Calculations on a Si_Al center in CuAlSnSe4 (I-4, no. 82) (in the growth that favours it most) with r2SCAN+rVV10 with HSE06 band edges yield a formation energy with Fermi level in mid gap of 0.34 eV.
Calculations on Pt vacancy in Na4Pt3TiO8 (C2/m) (site 4e at 0.25 0.25 0, in the growth that favours it most) with r2SCAN with HSE06 band edges (remark: further charges may be stable) yield a formation energy with Fermi level at valence band top (charge -1) of 1.31 eV and a formation energy with Fermi level at valence band top (charge -2) of 2.43 eV.